DFT results

diamond-cubic Ge, pair made of substitutional antimony and substitutional gallium by HSE06 hybrid DFT (remark: shallow levels aren't counted) → lowest-energy charge state throughout the bandgap 0 e
zinc-blende Si₀.₅Ge₀.₅ in F4̄3m, gallium substitutional on silicon, chemically ordered alloy by HSE06 hybrid DFT (remark: shallow levels aren't counted) → lowest-energy charge state throughout the bandgap -1 e